DFT-r2SCAN run on La5MgIn4 [P4/mmm, no. 123] finished: bulk modulus K = 46 GPa
r²SCAN+U+rVV10 run on MnV2O5 [Cmcm] finished: bulk modulus K = 108 GPa
DFT-r2SCAN run on TaNbIrPt [Pmmm, no. 47] finished: bulk modulus K = 273 GPa
DFT-r2SCAN run on Ta6VW [I4/mmm, no. 139] finished: bulk modulus K = 204 GPa
DFT-PBEsol run on BaCdH2O2At2 [Cm] finished: bulk modulus K = 21 GPa
PET-OMat-S (machine-learned potential) run on Ti2V2CN3 [Imm2, no. 44] finished: bulk modulus K = 275 GPa
r²SCAN+rVV10 run on Cs2MgCd2Te4 [Pnma, no. 62] finished: bulk modulus K = 20 GPa
r²SCAN+U run on Ag2CuCoO4 [P2/m, no. 10] finished: bulk modulus K = 170 GPa
DFT-r2SCAN run on Tb2Ni2Sn [Immm, no. 71] finished: bulk modulus K = 97 GPa
DFT-r2SCAN run on Sc4RuPd2In [R-3m, no. 166] finished: bulk modulus K = 109 GPa
DFT-r2SCAN run on MnRh3Zn2 [Cmmm, no. 65] finished: bulk modulus K = 189 GPa
DFT-r2SCAN run on Y(ClO4)3 [P63/m, no. 176] finished: bulk modulus K = 35 GPa
DFT-r2SCAN run on La4SiO2 [Cmcm, no. 63] finished: bulk modulus K = 81 GPa
DFT-PBEsol run on HfZn3 [Pm-3m] finished: bulk modulus K = 117 GPa
DFT-PBEsol run on CaIr2Al7 [I4/mmm, no. 139] finished: bulk modulus K = 99 GPa
DFT-r2SCAN run on Hf2ZrPd4P4 [Pm, no. 6] finished: bulk modulus K = 151 GPa